- Sn2GaFe3 (P6/mmm): DFT-r2SCAN (remark: metallic, and in good metals electrons carry most of the heat) B/G ratio 1.70, speed of longitudinal sound waves 4.98 km/s, transverse elastic wave velocity vt 2.86 km/s, Debye velocity 3.17 km/s, characteristic Debye temperature Θ 366 K, κ_min 0.89 W/m-K
- YGaO2 (P-3m1): DFT-r2SCAN volume per atom 16.5 Å³ per atom
- Y5Co4 (C2/m): DFT-r2SCAN enthalpy of formation -0.04 eV/atom
- Au2Mo2Nb (I4/mmm), (001) face: r2SCAN+rVV10 surface energy σ 1.75 J m-2
- SiC, interstitial H diffusion, 4H, -1 charge state: DFT-r2SCAN (remark: this method missed its lab check) migration energy barrier Em within the (0 0 1) plane 2.46 eV
- CdNdPO (P4/nmm), temperature: 300: DFT-r2SCAN lattice thermal conductivity along the most conductive direction at 300 K (BTE, r2SCAN) 7.26 W/m-K, average LTC at 300 K excluding isotope scattering, from r2SCAN Boltzmann transport calculations 5.93 W/m-K, Γ_4ph/Γ_total of heat-carrying phonons at 300 K (r2SCAN, BTE) 10.9 %, cutoff MFP giving half of the total lattice thermal conductivity at 300 K by the BTE with the r2SCAN meta-GGA 19.2 nm, lattice contribution to the thermal conductivity along a at 300 K (Boltzmann transport, r2SCAN functional) 7.26 W/m-K, r2SCAN lattice thermal conductivity κL in the b direction at 300 K from the phonon Boltzmann equation 7.26 W/m-K
- HfSi2 (P6422): DFT-r2SCAN G-modulus 114 GPa, Young's modulus 271 GPa
- CTe2 (Cmce), (113) surface: r2SCAN+rVV10 surface energy σ 0.17 J m-2
- delafossite CuScO2 (R-3m), +1.5% biaxial strain in the (11-20) plane, other dimensions held: DFT-r2SCAN frequency of the lowest Γ-point optical mode (negative values denote imaginary frequencies) 138.7 cm-1
- half-Heusler SnPdTi, at 600 K: DFT-r2SCAN median mean free path of heat carriers 43 nm, median speed of heat-carrying phonons 2.5 km/s, median phonon lifetime (heat-carrying modes) 14 ps
- ZrGaSe (P4/nmm): MVS near-Fermi-level density of states (DOS, window half-width ≈ 0.2 eV) 0.426 states/eV per atom
- PbRa3O4 (C2/m): DFT-r2SCAN principal component of the electric field gradient at the lead site -37.0 ×10²¹ V/m², Pb-site field-gradient asymmetry parameter 0.88
- CuNi5Mg6 (Cmmm): DFT-r2SCAN number of electrons in occupied 3d states per Ni atom 9.1, nickel 3d band centre (filled states only, Fermi level at zero) -1.69 eV, number of electrons in occupied 3d states per Cu atom 9.9, copper 3d band centre (filled states only, Fermi level at zero) -3.33 eV
- Al2Si2O7 (C2/m), Ti-for-Al substitution (Ti_Al): DFT-HSE06 (remark: The perfect crystal gains by a distortion that a defect or a carrier set off in another calculation, so it is probably unstable at 0 K, and these numbers are for the undistorted form) E(+1/0) - E_VBM 2.85 eV, E_CBM - E(+1/0) 4.44 eV, E(0/-1) - E_VBM 5.61 eV, E_CBM - E(0/-1) 1.68 eV, E(-1/-3) - E_VBM 6.82 eV, E_CBM - E(-1/-3) 0.47 eV
- HgAg2GeS4 (I-42m): optPBE-vdW volume per atom 24.2 Å³ per atom
- VFe2Ir (P4/mmm): DFT-HSE06 calculated electronic band gap 0.00 eV